crystal & space group & method & remark & result \\
\hline
Sr$_{12}$Co$_{10}$O$_{27}$ & No. 1 & r2SCAN+U & - & volume of the conventional unit cell 651.2 Å³; number of atoms in the cell 49 \\
La2Zn2SiGe & C2/m & PET-OMAD-S (machine-learned potential) & - & volume of the conventional unit cell 527.7 Å³; number of formula units Z 4 \\
CsMnHP3O10 & C2 & r2SCAN+U & - & volume of the conventional unit cell (32 atoms) 469.1 Å³ \\
Sr$_2$ZnO$_3$ & No. 62 & r²SCAN & - & volume of the conventional unit cell 350.4 Å³; number of atoms in the cell 24 \\
ZrRhAs & F-43m & r²SCAN & - & volume of the conventional unit cell (12 atoms) 223.9 Å³ \\
GeWSSe$_3$ & No. 6 & rVV10 & - & volume of the conventional unit cell 140.3 Å³; number of atoms in the cell 6 \\
Ag2Co5 & I4/mmm & r²SCAN & doubtful: it relaxed to a cell whose proportions differ from the given one's by over 8% & volume of the conventional unit cell (14 atoms) 179.5 Å³ \\
Ba$_2$ZrSnO$_6$ & No. 225 & PET-OMat-S (machine-learned potential) & - & volume of the conventional unit cell (Z = 4) 596.5 Å³; volume per atom 14.91 Å³ \\
SrHg$_2$As$_2$ & No. 164 & DFT-LDA & - & volume of the conventional unit cell (Z = 1) 122.3 Å³; volume per atom 24.45 Å³ \\
Ti4ZnSnN2 & P-6m2 & optB86b-vdW & - & volume of the conventional unit cell 109.1 Å³; number of formula units Z 1 \\
Ni4Be2Zn2Si & I4mm & r²SCAN & - & volume of the conventional unit cell 187.6 Å³; number of atoms in the cell 18 \\
Lu2TeO6 & P212121 & r²SCAN & - & volume of the conventional unit cell (36 atoms) 472.7 Å³ \\
CsRbCd$_2$P$_2$ & No. 99 & MS-PBEl & - & volume of the conventional unit cell (6 atoms) 182.5 Å³ \\
HgGaBr$_4$ & No. 2 & optB88-vdW & - & volume of the conventional unit cell (12 atoms) 381.9 Å³ \\
CoInSn2 & Imma & r²SCAN & - & volume of the conventional unit cell (16 atoms) 344.8 Å³; volume per atom 21.55 Å³ \\
Pb2SnSe3 & Immm & GGA-PBEsol & - & volume of the conventional unit cell 332.0 Å³; number of atoms in the cell 12 \\
Ca4Bi2O & I4/mmm & r²SCAN & - & volume of the conventional unit cell 370.3 Å³; number of atoms in the cell 14 \\
C$_8$H$_{14}$O$_6$S$_2$ & No. 2 & r2SCAN+D3(BJ) & - & volume of the conventional unit cell 269.1 Å³; number of formula units Z 1 \\
MgZnO$_2$ & No. 166 & rev-vdW-DF2 & - & volume of the conventional unit cell (hexagonal axes) 118.8 Å³; number of formula units Z 3 \\
Ta$_2$RhAl$_3$ & No. 194 & mBEEF & - & volume of the conventional unit cell 179.1 Å³; number of formula units Z 2 \\
Cs2Li2MgZnS4 & C222 & r²SCAN & - & volume of the conventional unit cell 480.5 Å³; number of formula units Z 2 \\
Ni$_5$Pt$_7$ & No. 5 & r²SCAN & - & volume of the conventional unit cell (24 atoms) 326.9 Å³ \\
Mg$_2$NiPt & No. 139 & r²SCAN & - & volume of the conventional unit cell 116.9 Å³; number of atoms in the cell 8 \\
Ti$_3$Sn & No. 123 & GGA-PBEsol & - & volume of the conventional unit cell (Z = 1) 69.57 Å³; volume per atom 17.39 Å³ \\